[GGA-PBE] La2CdIrO6 (P21/c): cell volume per atom = 13.9 A^3/atom
[r²SCAN] PbHfO2S (P4/mmm, #123), external pressure of 6 GPa: conduction-band effective mass = 0.18 m0